| Formula | Space group | Functional | Result |
|---|---|---|---|
| Rb3Pa2UN6 | C2/m | r²SCAN | conventional cell volume (24 atoms) 449.0 Å³; volume per atom 18.71 Å³ |
| hafnium carbide | P6_3mc | GGA-PBE | unit-cell volume 120.2 Å³; number of formula units Z 4 |